## Bi3Ca3Pt2 [No. 63]
r2SCAN+rVV10 results
volume: 26 Å³/atom

## BaCeCl6 [C2/m]
r2SCAN+rVV10 results
energy above hull: 61 meV/atom
cohesive energy: 4.32 eV/atom
density: 3.35 g/cm³

## AgK2S4V [No. 70]
r2SCAN and r2SCAN+rVV10 results
remark: has imaginary modes
highest polar longitudinal frequency: 483 cm-1

## Ga4Ir5W [No. 123]
r2SCAN results
nearest neighbours (Ir–Ga): 2.60 Å
nearest neighbours (W–Ir): 2.75 Å

## F6Fr2KMn [No. 139]
r2SCAN + spin-orbit coupling results
magnetic anisotropy constant: 0.62 MJ/m³
magnetic anisotropy energy: 0.74 meV per magnetic atom
magnetic anisotropy field: 6.4 T
magnetic hardness parameter: 3.62
bound on the energy product: 12 kJ/m³
spin magnetisation: 0.24 T

## KTl2NiBr6 [P21/c]
r2SCAN+U+rVV10 results
states at the Fermi level: 0.52 per eV per atom

## NdSnZn [No. 194]
r2SCAN results
resistivity times mean free path along worst axis: 104 ×10⁻¹⁶ Ω m²

## Cu3Ti4Zn2 [No. 12]
r2SCAN results
volume: 14 Å³/atom